Calculated properties

When Au4GeO4 [P42/n] is calculated with r2SCAN meta-GGA, the unit-cell volume is 283.6 Å³ and the number of atoms in the cell is 18.

We ran r2SCAN meta-GGA on monoclinic MoGd2O6 [C2/c, No. 15] and found that its cell volume V (Z = 8) is 952.6 Å³.

When orthorhombic PbAg2SrGe [Imm2, No. 44] is calculated with r2SCAN meta-GGA, the unit cell volume is 244.1 Å³ and the number of formula units Z is 2.

We ran GGA-PBEsol on orthorhombic Pb8Se3S3Te2 [F222, No. 22] and found that its cell volume V (64 atoms) is 1838 Å³ and its volume per atom is 28.72 Å³.